r²SCAN run on Ag2Zn3Al2 (space group C2/m) finished: CIE 1976 lightness = 90, CIELAB a* = 0.00, b* coordinate in CIELAB colour space = -2, C*_ab = 2
r²SCAN run on CuV2O6 (space group P-1), (101) surface, ending in O over 2 O finished: outward displacement of the outermost O atoms relative to the slab centre = 0.10 Å
r²SCAN run on Cu8ZnAl2 (space group P-1) finished: shear modulus G = 44.4 GPa, modulus of elasticity = 121 GPa, Poisson ratio = 0.36, mass density = 7.84 g/cc, bulk modulus = 148 GPa, A^U = 6.6
r2SCAN with spin–orbit coupling run on Mn2Pd4GaSn (space group R-3m) finished: MAE/V = 0.13 MJ/m³, MAE = 0.052 meV per magnetic atom, magnetic anisotropy field H_K = 0.41 T, dimensionless magnetic hardness (κ) = 0.50, theoretical limit of the magnetic energy product (BH)_max = 134 kJ/m³, spin magnetisation = 0.82 T
SCAN run on TiAu2 (space group I4/mmm) finished: spin contribution to the Ti magnetic moment = 0.50 μ_B
r²SCAN run on Ca3AgAl3Ge2 (space group P-62m) finished: V_zz(Ca) = -0.58 ×10²¹ V/m², (V_xx − V_yy)/V_zz at the Ca site = 0.98, modulus of the calcium nuclear quadrupole coupling e²Qq/h = 0.567 MHz, highest pure quadrupole resonance frequency of calcium = 0.109 MHz, V_zz(Ag) = -0.92 ×10²¹ V/m², (V_xx − V_yy)/V_zz at the Ag site = 0.00
r²SCAN run on SrCoOSe (space group P63mc), calculated at 300 K finished: median group velocity of heat-carrying phonons along the direction of highest thermal conductivity = 1.6 km s⁻¹, median phonon lifetime (heat-carrying modes, κ_max direction) = 11 ps
HSE run on V3O5 (space group P2/c) finished: calculated band gap = 1.68 eV [measured: optical gap = 0.62 eV (monoclinic, low-temperature, below the 430 K transition, optical data)]
r2SCAN with HSE06 band edges run on Mn3Lu deposited on a-HfSiO4 (remark: a learned potential made the glass; doubtful) finished: p-SBH = 5.069 eV
r²SCAN run on Sc3Zr3PdTe2 (space group P-62m) finished: formation energy from the elements = -0.74 eV atom⁻¹
r2SCAN+rVV10 run on Ag(001) deposited on YF3(001) (β-YF3 type) (remark: this method failed a lab check: a work of adhesion's change between two substrates) finished: work of interfacial separation per unit area = 0.560 J/m^2, metal–substrate work of adhesion W_a (not exceeding 2σ_metal) = 0.562 J/m^2, contact angle (CA) = 124 degrees
r2SCAN+rVV10 run on TlAgTcCl6 (space group P-31c) finished: electron effective mass = 5.20 m₀
r²SCAN run on Ca3CuIn3Sn2 (space group P-62m) finished: average net Bader charge per Ca atom = 1.36 e, average net Bader charge per Cu atom = -0.69 e, average net Bader charge per In atom = -0.25 e, average net Bader charge per Sn atom = -1.31 e
r2SCAN with HSE06 band edges run on Cu2S (space group P43212), P-on-S substitution, in the growth regime where the defect forms most readily finished: midgap formation energy = 0.63 eV
r2SCAN+U run on Na2SrUF8 (space group I-4m2) finished: V_zz(Sr) = -1.67 ×10²¹ V/m², (V_xx − V_yy)/V_zz at the Sr site = 0.08, modulus of the strontium nuclear quadrupole coupling e²Qq/h = 12.3 MHz, highest pure quadrupole resonance frequency of strontium = 2.05 MHz, V_zz(F) = 3.31 ×10²¹ V/m², (V_xx − V_yy)/V_zz at the F site = 0.30
GGA-PBEsol run on Rb2CdO2 (space group Ibam) finished: formation energy from the elements = -1.11 eV atom⁻¹
HSE run on CdHg3S4 (space group P-43m) (remark: without LO-TO splitting) finished: highest optical phonon frequency at Γ = 282 1/cm
r2SCAN+rVV10 run on Mg(0001) deposited on MgB-terminated MgB2(10−14) (aluminium diboride type) finished: work of interfacial separation per unit area = 1.85 J/m^2, metal–substrate work of adhesion W_a (not exceeding 2σ_metal) = 1.33 J/m^2, contact angle (CA) = 0 degrees, vertical distance across the interface = 1.66 Å
r²SCAN run on NbNi4Rh (space group F-43m) finished: B_0 = 243 GPa
r²SCAN run on Ni2Si/GaP(110) interface finished: interface energy per unit area = 1.19 J/m^2
r2SCAN with spin–orbit coupling run on BaZr(BO3)2 (space group R-3c), holes in the valence band finished: peak τ-scaled power factor σS²/τ at room temperature = 8.1 ×10¹⁰ W/(m K² s), peak τ-scaled power factor σS²/τ at 600 K = 19 ×10¹⁰ W/(m K² s), peak τ-scaled power factor σS²/τ at 900 K = 26 ×10¹⁰ W/(m K² s)
r²SCAN run on PdAg2 (space group I4/mmm) finished: ε′(633 nm) = -6.6, ε″(633 nm) = 14
r2SCAN+U run on Cs2MnP2O7 (space group Pnma) finished: c_v at 298 K = 0.429 J g⁻¹ K⁻¹
r²SCAN run on BaCa2MgSi2O8 (space group P-3m1) finished: B_0 = 116 GPa